First-principles data

TaV2C [No. 63] | r2SCAN meta-GGA | rigidity modulus: 164 GPa | elastic modulus (E): 410 GPa | Poisson ratio (ν): 0.25 | calculated density: 10.4 g/cm^3 | bulk modulus: 270 GPa | elastic anisotropy (universal index): 0.11
CaY2Zn4Si4 [No. 71] | r2SCAN meta-GGA | rigidity modulus: 56.0 GPa | elastic modulus (E): 138 GPa | Poisson ratio (ν): 0.23 | calculated density: 4.79 g/cm^3 | bulk modulus: 84.5 GPa | elastic anisotropy (universal index): 0.15
PrFe4B4 [No. 86] | r2SCAN meta-GGA | rigidity modulus: 111 GPa | elastic modulus (E): 269 GPa
Pr2O2Se [P-3m1] | r2SCAN meta-GGA | rigidity modulus: 55.2 GPa | elastic modulus (E): 141 GPa | Poisson ratio (ν): 0.28 | calculated density: 6.47 g/cm^3 | bulk modulus: 105 GPa | elastic anisotropy (universal index): 0.11; vs experiment: density = 6.65 g/cm³ (hexagonal)